First-principles data

r²SCAN run on K6RhF12 in #2 finished: E_hull = 37 meV/atom, energy of cohesion = 3.50 eV atom⁻¹, theoretical density = 2.67 g/cc